First-principles data

1. CoPtNiAl3 in P4mm: SevenNet-l3i5 (machine-learned potential) lowest optical phonon at the zone centre (negative if imaginary) 60.72 cm⁻¹
2. ordered In0.8Al0.2Sb(010) slab in Cm, 6.9 Å slab: r2SCAN meta-GGA surface electron affinity 4.4 eV
3. LiNCO in R3m: DFT (PBEsol) lowest optical phonon at the zone centre (negative if imaginary) 88.81 cm⁻¹
4. NaReO4 in P4/nbm: r2SCAN meta-GGA energy of formation -1.9 eV per atom [measured: NaReO4 (I41/a): formation enthalpy = -1057.1 kJ/mol (298 K)]